## KAuI2 (space group No. 140)
r²SCAN results
volume of the conventional unit cell: 644.2 Å³
number of formula units Z: 4